Computed values

Q: What does r2SCAN give for monoclinic NiCo₂S₄ (C2/m)?
A: The net magnetic moment μ is 0.00 μB per atom.

Task: estimate the r2SCAN result for hexagonal ScCrS₃ (P6₃22).
Answer: net magnetic moment μ 0.00 μB per atom